DFT results

At the r2SCAN+U level, RaCr2VO6 (space group Cmcm, orthorhombic) shows a cell volume V of 573.2 Å³, a number of formula units Z of 4 and a volume per atom of 14.33 Å³.
According to HSE06, Pd2PtAuZn (space group Cmcm, orthorhombic) has a cell volume V (Z = 4) of 302.7 Å³ and a volume per atom of 15.14 Å³.
According to PBEsol, GaSc2Al3N6 (space group Amm2, orthorhombic) has a cell volume V (Z = 2) of 230.0 Å³.
At the r2SCAN+rVV10 level, dimorphite (As4S3) shows a cell volume V (Z = 4) of 730.0 Å³ and a volume per atom of 26.07 Å³.